DFT results

| Formula | Space group | Case | Theory | Remark | Result |
|---|---|---|---|---|---|
| Ca₅Au₂Sb₅ | C2/m | - | r2SCAN+rVV10 | - | wavelength (dip in reflectance) 630 nm; reflectance (dip in reflectance) 40 % |
| Pb₃SnSeTe₃ | P4/mmm | +3% biaxial strain in the (001) plane | DFT-LDA | - | energy relative to the unstrained cell 23.58 meV/atom; mean in-plane stress, positive in tension 3.747 GPa |
| C3H7O8Yb | P-1 | - | r2SCAN+rVV10 | - | electrons per atom (filled shells, C 2p) 1.9; band centre from the valence band top (filled shells, C 2p) -5.78 eV; electrons per atom (filled shells, O 2p) 4.8; band centre from the valence band top (filled shells, O 2p) -3.14 eV |
| hexagonal Mn₃Ge | P6₃/mmc | dilute-limit Pt incorporation | r2SCAN meta-GGA | it replaces Ge | heat of solution at saturation 0.38 eV; change of volume 15.2 Å³ per solute atom; solute moment 0.2 μB |